First-principles data

With r2SCAN meta-GGA, we obtain for B3LaMgO7 (Cmme, no. 67) a root-mean-square displacement of boron atoms along a at 298 K of 0.061 angstrom, a r.m.s. amplitude of vibration of boron parallel to the b axis at 298 K of 0.058 angstrom, a B c-axis RMS displacement at 298 K of 0.058 angstrom, a root-mean-square displacement of oxygen atoms along a at 298 K of 0.068 angstrom, a r.m.s. amplitude of vibration of oxygen parallel to the b axis at 298 K of 0.061 angstrom and an O c-axis RMS displacement at 298 K of 0.059 angstrom.